Calculated properties

compound  symmetry  method  result
PdIn  Pm-3m  r2SCAN  interband contribution to ε2 at 0.5 eV 5.2; interband contribution to ε2 at 0.75 eV 1.6; interband contribution to ε2 at 1 eV 0.91; interband contribution to ε2 at 1.25 eV 1.3; interband contribution to ε2 at 1.5 eV 2.3; interband contribution to ε2 at 2 eV 5.0
cubic Ba2PtInO6  Fm-3m  r2SCAN  interband contribution to ε2 at 3 eV 2.0; interband contribution to ε2 at 5 eV 5.3
tetragonal Ta2NbGa  P4/mmm  r2SCAN  interband contribution to ε2 at 3 eV 20; interband contribution to ε2 at 5 eV 13
monoclinic La8Co2Ru  C2/m  r2SCAN  interband contribution to ε2 at 3 eV 12; interband contribution to ε2 at 5 eV 5.5